r²SCAN run on Ni5CuGaGe (Pmm2) finished: unit cell volume (Z = 1) = 89.44 Å³